With DFT (r2SCAN), we obtain for TaW [P4/nmm] a reflectance at a wavelength of 450 nm of 52 %, a reflectance at a wavelength of 550 nm of 53 %, a reflectance at a wavelength of 633 nm of 56 % and a reflectance at a wavelength of 650 nm of 56 %. With DFT (r2SCAN), we obtain for CaGaSi [P63/mmc] a reflectance at a wavelength of 450 nm of 45 %, a reflectance at a wavelength of 550 nm of 42 %, a reflectance at a wavelength of 633 nm of 33 % and a reflectance at a wavelength of 650 nm of 33 %. Calculations on Sc₃AlO (scandium aluminum oxide) [P6₃/mmc] with DFT (r2SCAN) yield a reflectance at a wavelength of 450 nm of 42 %, a reflectance at a wavelength of 550 nm of 49 %, a reflectance at a wavelength of 633 nm of 49 % and a reflectance at a wavelength of 650 nm of 49 %. Calculations on CaPt₄In₆ intermetallic [P6̄m2] with DFT (r2SCAN) yield a reflectance at a wavelength of 450 nm of 49 %, a reflectance at a wavelength of 550 nm of 66 %, a reflectance at a wavelength of 633 nm of 71 % and a reflectance at a wavelength of 650 nm of 71 %. With DFT (r2SCAN), we obtain for LaRuSi₃ (lanthanum ruthenium silicide) [I4mm] a reflectance at a wavelength of 450 nm of 50 %, a reflectance at a wavelength of 550 nm of 54 %, a reflectance at a wavelength of 633 nm of 57 % and a reflectance at a wavelength of 650 nm of 57 %. Calculations on CaPt₃Ga₂ intermetallic [P6/mmm] with DFT (r2SCAN) yield a reflectance at a wavelength of 450 nm of 68 %, a reflectance at a wavelength of 550 nm of 62 %, a reflectance at a wavelength of 633 nm of 64 % and a reflectance at a wavelength of 650 nm of 65 %. With DFT (r2SCAN), we obtain for Pt₆AgSn intermetallic [P4/mmm] a reflectance at a wavelength of 450 nm of 59 %, a reflectance at a wavelength of 550 nm of 64 %, a reflectance at a wavelength of 633 nm of 65 % and a reflectance at a wavelength of 650 nm of 66 %. With DFT (r2SCAN), we obtain for Hf₂Pd₂Sn intermetallic [P4/mbm] a reflectance at a wavelength of 450 nm of 54 %, a reflectance at a wavelength of 550 nm of 57 %, a reflectance at a wavelength of 633 nm of 55 % and a reflectance at a wavelength of 650 nm of 55 %.